TaMo$_2$PtSe$_8$ (tantalum molybdenum platinum selenide) [#10] by r2SCAN+rVV10 -> unit cell volume 259.8 Å³, number of formula units Z 1, volume per atom 21.65 Å³
intermetallic TiAg$_2$In [#99] by HSE06 hybrid DFT -> unit cell volume (Z = 1) 73.58 Å³, volume per atom 18.40 Å³
Ti3Nb2Ge3 [P21/m] by r2SCAN meta-GGA -> unit cell volume 258.2 Å³, number of formula units Z 2
Al$_2$N (aluminum nitride) [#141] by r2SCAN meta-GGA -> unit cell volume (12 atoms) 168.1 Å³
intermetallic TaVCrRu [#99] by optB88-vdW -> unit cell volume (4 atoms) 56.49 Å³, volume per atom 14.12 Å³
NaInS$_2$ (sodium indium sulfide) [#156] by HSEsol -> unit cell volume (4 atoms) 90.48 Å³, volume per atom 22.62 Å³
ZnAg$_2$GeS$_2$Se$_2$ [#42] by r2SCAN meta-GGA -> unit cell volume 738.7 Å³, number of atoms in the cell 32, volume per atom 23.08 Å³
TiFeSi (titanium iron silicide) [#189] by DFT (PBE) -> unit cell volume (Z = 3) 118.0 Å³
SnCdLi$_2$Se$_2$Te$_2$ [#5] by DFT (PBEsol) -> unit cell volume 455.7 Å³, number of formula units Z 2, volume per atom 28.48 Å³
TaNbN [P4/nmm] by MACE-MPA-0 (machine-learned potential) -> unit cell volume (Z = 2) 78.96 Å³
Y3SnC [Pm-3m] by PET-OMAD-S (machine-learned potential) -> unit cell volume (Z = 1) 112.8 Å³
SnAg$_2$BaS$_2$Te$_2$ [#5] by DFT (PBEsol) -> unit cell volume 451.0 Å³, number of atoms in the cell 16
intermetallic CoCu$_3$ [#67] by vdW-DF -> unit cell volume 198.2 Å³, number of atoms in the cell 16
Ga$_3$P$_2$As [#156] by DFT (PBEsol) -> unit cell volume (Z = 1) 125.5 Å³
ScCo$_2$Si (scandium cobalt silicide) [#225] by r2SCAN meta-GGA -> unit cell volume (Z = 4) 199.8 Å³, volume per atom 12.49 Å³
LiCaPdSb (lithium calcium palladium antimonide) [#216] by r2SCAN+rVV10 -> unit cell volume (16 atoms) 304.3 Å³, volume per atom 19.02 Å³
MgMn$_5$Te$_6$ (magnesium manganese telluride) [#156] by DFT (PBEsol) -> unit cell volume 372.7 Å³, number of formula units Z 1
NbPtSi (niobium platinum silicide) [#62] by PET-OMAD-S (machine-learned potential) -> unit cell volume (12 atoms) 179.6 Å³
PdCu4 [Immm] by BEEF-vdW -> unit cell volume 130.7 Å³, number of formula units Z 2
RhPt3Pd2 [P4/mmm] by DFT (PBEsol) -> unit cell volume 87.40 Å³, number of formula units Z 1
NH$_4$At [#44] by DFT (PBEsol) -> unit cell volume 202.7 Å³, number of formula units Z 2
In$_2$GaAlZn$_4$Ba$_2$ [#38] by HSE06 hybrid DFT -> unit cell volume 489.5 Å³, number of formula units Z 2
LiCoMnO$_4$ (lithium cobalt manganese oxide) [#74] by r2SCAN meta-GGA -> unit cell volume 257.6 Å³, number of formula units Z 4, volume per atom 9.200 Å³
Ag$_2$CuInS$_4$ (silver copper indium sulfide) [#82] by PET-OMAD-S (machine-learned potential) -> unit cell volume (16 atoms) 341.7 Å³